Simulation summary

When rock-salt YSb (Fm-3m) is calculated with r2SCANh, the formation energy is -1.45 eV/atom. In the lab, it shows a formation enthalpy of -53 kcal/mol (NaCl type). We ran DFT-HSE06 on SrMg2Hf2O7 (I4/mmm) and found that its computed least direct gap is 5.83 eV, its computed band gap with spin-orbit coupling is 5.31 eV and its computed least direct gap with spin-orbit coupling is 5.72 eV.